According to PBEsol, Ga6 Y1 (Pm-3m, no. 221) has a unit cell volume (7 atoms) of 199.6 Å³.
According to PET-OMAD-S (machine-learned potential), Co1 Ga1 (R-3m, no. 166) has a conventional cell volume (hexagonal axes) of 68.74 Å³ and a number of atoms in the cell of 6.
At the r2SCAN level, Al4 Ir1 Rh3 (P4/mmm, no. 123) shows a conventional cell volume (8 atoms) of 106.0 Å³.
At the MACE-MPA-0 (machine-learned potential) level, La1 Na1 O6 Zr2 (P4/mmm, no. 123) shows a conventional cell volume (10 atoms) of 143.7 Å³.
At the r²SCAN+rVV10 level, C1 N1 Rb1 S1 (Cm, no. 8) shows a unit-cell volume of 184.3 Å³, a number of formula units Z of 2 and a volume per atom of 23.04 Å³.
At the LDA level, Hg1 O1 (P3221, no. 154) shows a unit cell volume (6 atoms) of 85.55 Å³.
According to PET-OMat-S (machine-learned potential), Cu2 Gd1 Ge2 (I4/mmm, no. 139) has a conventional cell volume of 172.7 Å³ and a number of atoms in the cell of 10.
At the SevenNet-l3i5+D3(BJ) (machine-learned potential) level, Ga1 In1 Mg1 O4 (R3m, no. 160) shows a cell volume (hexagonal axes, 21 atoms) of 248.5 Å³ and a volume per atom of 11.83 Å³.
At the r2SCAN level, GaSb3O6 (P-1) shows a unit cell volume (Z = 2) of 337.0 Å³.
At the PET-OMAD-S (machine-learned potential) level, Pt4PdCu4 (I4/mmm) shows a unit cell volume (18 atoms) of 242.5 Å³ and a volume per atom of 13.47 Å³.
At the r2SCAN level, Al1 Li1 O2 (P63mc, no. 186) shows a volume of the conventional unit cell of 128.5 Å³ and a number of formula units Z of 4.
At the r²SCANh level, O40 Os1 Sr16 W7 (P1, no. 1) shows a cell volume V of 875.5 Å³ and a number of formula units Z of 1.
At the r2SCAN level, Ba2 Cu4 La1 O8 (Cmmm, no. 65) shows a volume of the conventional unit cell of 418.2 Å³ and a number of atoms in the cell of 30.
According to PBEsol, Cd5 Pt1 (P-6m2, no. 187) has a unit cell volume (Z = 1) of 115.5 Å³.
At the r2SCAN level, Ag2 Hg1 S3 Se1 Si1 (Cm, no. 8) shows a volume of the conventional unit cell (16 atoms) of 370.2 Å³ and a volume per atom of 23.14 Å³.
According to PET-OMAD-S (machine-learned potential), Al1 Ga1 In1 P3 (Imm2, no. 44) has a unit-cell volume of 262.7 Å³ and a number of formula units Z of 2.